tetragonal Hf2ZrNbO8 in P-4m2; DFT-PBEsol; unit cell volume: 128.9 Å³; number of formula units Z: 1
triclinic Ba4CuIr2O9 in P1; DFT-r2SCAN; cell volume (48 atoms): 736.3 Å³